W3MoS8 [P-6m2, no. 187] | r2SCAN+rVV10 and r2SCAN (remark: signs depend on the cell's orientation) | piezoelectric constant d22: -0.2 pC/N